| compound | symmetry | method | result |
|---|---|---|---|
| Sc3Bi2Se | Immm | DFT-LDA | unit cell volume 277.9 Å³; number of formula units Z 2 |
| GaIn2AsSb2 | No. 156 | MACE-MPA-0 (machine-learned potential) | cell volume 191.5 Å³; number of formula units Z 1 |
| zinc orthoborate | No. 2 | HSE06 hybrid DFT | cell volume 510.4 Å³; number of atoms in the cell 44 |
| Cd3SnSe2Te2 | No. 160 | r2SCAN meta-GGA | unit cell volume (hexagonal axes) 635.3 Å³; number of formula units Z 3; volume per atom 26.47 Å³ |
| 1T-tantalum diselenide | - | r²SCAN+rVV10 | unit cell volume (Z = 1) 66.33 Å³; volume per atom 22.11 Å³ |
| CaAg2Ge2 | No. 69 | PET-OMat-S (machine-learned potential) | unit cell volume (20 atoms) 420.1 Å³ |
| KScSe2 | No. 166 | r2SCAN meta-GGA | volume of the unit cell (hexagonal axes, 12 atoms) 313.0 Å³ |
| ZrTi3N4 | No. 65 | MACE-MPA-0 (machine-learned potential) | volume of the conventional unit cell 164.4 Å³; number of formula units Z 2 |